Simulation summary

MACE-MPA-0 (machine-learned potential) predicts that Sr2ZnOsO6 [Fm-3m] has a volume of the conventional unit cell (Z = 4) of 517.2 Å³.
r2SCAN+rVV10 gives Mg4HgSSe4 [R3m, #160] a volume of the conventional unit cell (hexagonal axes) of 776.8 Å³, a number of formula units Z of 3 and a volume per atom of 25.89 Å³.
HSE gives Sn3C [P-3m1, #164] a volume of the conventional unit cell of 189.0 Å³ and a number of formula units Z of 2.
MS1 gives ZrPb2O4 [I4/mmm, #139] a volume of the conventional unit cell of 221.7 Å³ and a number of formula units Z of 2.
MACE-MPA-0 (machine-learned potential) gives Fe3Mn2 [C2/m, #12] a volume of the conventional unit cell (Z = 2) of 110.3 Å³.
GGA-PBEsol predicts that Ga3NAs2 [P3m1, #156] has a volume of the conventional unit cell of 224.2 Å³ and a number of atoms in the cell of 12.
r²SCAN predicts that Al3ScN4 [P-43m, #215] has a volume of the conventional unit cell of 91.11 Å³, a number of formula units Z of 1 and a volume per atom of 11.39 Å³.
vdW-DF-C09 predicts that CaPdGa2Si [C2] has a volume of the conventional unit cell (10 atoms) of 181.7 Å³.
GGA-PBEsol gives AlSc4SeS2 [P2/m, #10] a volume of the conventional unit cell of 149.5 Å³ and a number of atoms in the cell of 8.
PET-OMat-S (machine-learned potential) predicts that zinc-blende AlP [F-43m] has a volume of the conventional unit cell (Z = 4) of 167.1 Å³.
PET-MAD-S 1.6+D3(BJ) (machine-learned potential) gives Pt2Zr2HfSe10 [C2/m, #12] a volume of the conventional unit cell of 719.4 Å³ and a number of formula units Z of 2.
MACE-MPA-0 (machine-learned potential) predicts that SnTe2 [Fd-3m] has a volume of the conventional unit cell of 1630 Å³, a number of formula units Z of 16 and a volume per atom of 33.95 Å³.
r²SCAN gives pyrochlore yttrium dititanate a volume of the conventional unit cell of 1029 Å³, a number of atoms in the cell of 88 and a volume per atom of 11.69 Å³.
PET-OMAD-S (machine-learned potential) gives In3CuSb2Te2 [P-4m2, #115] a volume of the conventional unit cell of 257.0 Å³ and a number of formula units Z of 1.
r²SCAN predicts that TaCs3Te4 [R3c, #161] has a volume of the conventional unit cell (hexagonal axes, 48 atoms) of 2350 Å³ and a volume per atom of 48.95 Å³.
r²SCAN predicts that PrMgGe [I4/mmm] has a volume of the conventional unit cell (Z = 4) of 293.8 Å³ and a volume per atom of 24.48 Å³.
HSE predicts that ScRb2CsF6 [Fm-3m, #225] has a volume of the conventional unit cell of 886.4 Å³ and a number of formula units Z of 4.
r²SCAN gives Ga2AlInAs4 [Amm2, #38] a volume of the conventional unit cell of 386.6 Å³, a number of atoms in the cell of 16 and a volume per atom of 24.17 Å³.
r²SCAN predicts that Ni5Ge [P2/m, #10] has a volume of the conventional unit cell (6 atoms) of 65.33 Å³.
r2SCAN+D3(BJ) predicts that Sn3ZrSe8 [Cm, #8] has a volume of the conventional unit cell of 630.8 Å³ and a number of atoms in the cell of 24.
r2SCAN+D4 gives Hf2I3Br3 [Pmmn, #59] a volume of the conventional unit cell of 571.8 Å³ and a number of atoms in the cell of 16.
rMS-RPBEl predicts that InSr2KBr6 [R3, #146] has a volume of the conventional unit cell (hexagonal axes) of 1279 Å³ and a number of formula units Z of 3.
r²SCAN predicts that InLu3C [Pm-3m, #221] has a volume of the conventional unit cell of 108.3 Å³, a number of atoms in the cell of 5 and a volume per atom of 21.66 Å³.
GGA-PBEsol gives Hg3BeTe2S2 [Cmm2, #35] a volume of the conventional unit cell of 420.6 Å³, a number of formula units Z of 2 and a volume per atom of 26.29 Å³.
GGA-PBEsol gives Ni2Rh [P-3m1, #164] a volume of the conventional unit cell of 35.10 Å³, a number of formula units Z of 1 and a volume per atom of 11.70 Å³.
mBEEF predicts that TiAlPt10P2 [I4/mmm] has a volume of the conventional unit cell (28 atoms) of 406.4 Å³ and a volume per atom of 14.52 Å³.
GGA-PBEsol predicts that HfTaTi2Si4 [Pmmm] has a volume of the conventional unit cell (Z = 1) of 121.7 Å³.
SCAN gives TcRuO4 [P-42_1m, #113] a volume of the conventional unit cell (Z = 2) of 128.9 Å³.
GGA-PBE gives indium(III) antimonide [P-6m2, #187] a volume of the conventional unit cell of 55.41 Å³ and a number of formula units Z of 1.
GGA-PBEsol predicts that BiCdBaF [P4/nmm, #129] has a volume of the conventional unit cell of 208.1 Å³ and a number of atoms in the cell of 8.
Stillinger-Weber (force field) gives Cd3ZnTe4 [R3m, #160] a volume of the conventional unit cell (hexagonal axes) of 778.4 Å³, a number of formula units Z of 3 and a volume per atom of 32.43 Å³.
r²SCAN predicts that PtCu2Zn3 [P4/mmm] has a volume of the conventional unit cell (Z = 1) of 78.21 Å³.